crystal & symmetry & method & result \\
\hline
tetragonal C2 Nb3 & No. 127 & HSE06 & unit cell volume 119.1 Å³; number of atoms in the cell 10 \\
Fe3CoNi2 & Pmmm & MEAM (force field) & unit cell volume (Z = 1) 69.09 Å³ \\
monoclinic Gd5 O12 Y3 & No. 15 & r²SCAN & unit cell volume 1235 Å³; number of formula units Z 4; volume per atom 15.44 Å³ \\
tetragonal B2 Be1 Co5 Ta2 & No. 127 & PBE & unit cell volume (Z = 2) 210.0 Å³; volume per atom 10.50 Å³ \\
tetragonal As3 In4 Sb1 & No. 115 & PBEsol & unit cell volume (8 atoms) 236.5 Å³ \\
rhombohedral Cl1 Lu1 O4 Sb2 & No. 166 & r²SCAN & unit cell volume (hexagonal axes, 24 atoms) 383.8 Å³ \\
tetragonal As4 Ge1 Si1 Zn2 & No. 82 & r²SCAN & unit cell volume (16 atoms) 351.8 Å³ \\
rock-salt NaBr & No. 225 & r2SCANh & unit cell volume 210.6 Å³; number of formula units Z 4 \\
monoclinic Ge1 Si1 Sn2 & No. 5 & rev-vdW-DF2 & unit cell volume 453.5 Å³; number of atoms in the cell 16 \\
WMo2S3Te3 & Cm & r2SCAN+D3(BJ) & unit cell volume (18 atoms) 383.3 Å³ \\
AgLu2AsSe2 & I-4m2 & PET-OMAD-S (machine-learned potential) & unit cell volume (12 atoms) 349.6 Å³; volume per atom 29.13 Å³ \\
glaserite-type Tl$_2$MoO$_4$ & No. 164 & r2SCAN+rVV10 & unit cell volume 266.0 Å³; number of atoms in the cell 14 \\
tetragonal S2 Se3 Zn5 & No. 119 & PET-OMAD-S (machine-learned potential) & unit cell volume 421.1 Å³; number of formula units Z 2 \\
triclinic Se7 Sn3 & No. 2 & r2SCAN+rVV10 & unit cell volume (Z = 3) 784.5 Å³ \\
rutile-type RhO$_2$ & - & PET-MAD-S 1.6 (machine-learned potential) & unit cell volume (Z = 2) 62.27 Å³ \\
hexagonal Ca1 O1 Te1 Zn1 & No. 186 & PBEsol & unit cell volume (8 atoms) 167.6 Å³ \\